Computed values

r2SCAN+rVV10 with HSE06 band edges gives F-43m GaAs(100) on Fm-3m AgBr(100) a valence band step from AgBr to GaAs of 1.64 eV and a conduction band step from AgBr to GaAs of 1.00 eV.